DFT (PBE) run on Fe3Co2Ni in Cmmm finished: conventional cell volume (Z = 2) = 137.8 Å³, volume per atom = 11.48 Å³
OFR2 run on NiAuIn2 in P-3m1 finished: conventional cell volume = 77.38 Å³, number of formula units Z = 1
r2SCAN+SOC run on Nb3Ru in Immm finished: conventional cell volume = 134.3 Å³, number of formula units Z = 2, volume per atom = 16.78 Å³
PBE+D3(BJ) run on TiMoS2Te2 in P3m1 finished: conventional cell volume (Z = 1) = 126.8 Å³
DFT (PBE) run on RaTh2Au2Si4 in P-6m2 finished: conventional cell volume (9 atoms) = 214.4 Å³
DFT (PBEsol) run on Fe3Sn in P63/mmc finished: conventional cell volume (Z = 2) = 105.5 Å³, volume per atom = 13.19 Å³
DFT (PBEsol) run on B19′ PdTi finished: conventional cell volume (Z = 2) = 60.28 Å³
PBE+D3(BJ) run on CuAlO2 in P4/mmm finished: conventional cell volume (Z = 1) = 41.97 Å³, volume per atom = 10.49 Å³
r2SCAN meta-GGA run on MgZnBe2Te4 in I-4 finished: conventional cell volume = 425.9 Å³, number of formula units Z = 2
HSE06 hybrid DFT run on Zn2Ni3O8 in C2/m finished: conventional cell volume = 251.7 Å³, number of atoms in the cell = 26
r2SCAN meta-GGA run on Ni2Ru3Rh6 in P-1 finished: conventional cell volume = 144.8 Å³, number of atoms in the cell = 11, volume per atom = 13.16 Å³
MS1 run on Rb2TiBrCl5 in I4mm finished: conventional cell volume (18 atoms) = 546.2 Å³
PET-OMat-S (machine-learned potential) run on BeHgZn2S4 in I-42m finished: conventional cell volume (16 atoms) = 318.5 Å³
r2SCAN meta-GGA run on RhPd2AgIn4 in R-3m finished: conventional cell volume (hexagonal axes, Z = 3) = 425.3 Å³
DFT (PBEsol) run on Ga8As7Sb in I-42m finished: conventional cell volume = 747.7 Å³, number of formula units Z = 2
DFT (PBE) run on wurtzite GaSb in P63mc finished: conventional cell volume (Z = 2) = 119.7 Å³